Calculated properties

compound  symmetry  functional  remark  result
ZrCu2Na2S4  No. 12  DFT-r2SCAN  without LO-TO splitting  highest phonon wavenumber at q = 0 (without LO–TO splitting) 334 cm-1
Hf5Si4  No. 92  DFT-r2SCAN  -  electronic density of states N(EF) with SO coupling 0.52 per eV per atom; spin-orbit-corrected cohesive energy E_coh 6.26 eV per atom
SrCa2LaSe4  P2/m  r²SCAN+rVV10  -  Drude plasma frequency 3.13 eV; root-mean-square Fermi velocity 6.21 ×10⁵ m/s; ρ·λ 31.3 ×10⁻¹⁶ Ω m²; smallest principal plasma frequency 2.91 eV; maximum plasma frequency 3.33 eV; ρλ product along the best axis 28.4 ×10⁻¹⁶ Ω m²
Zn4CdSeTe4  No. 8  DFT-PBEsol  doubtful: it relaxed to a cell whose proportions differ from the given one's by over 8%  mh* (harmonic average over directions) 0.200 m_0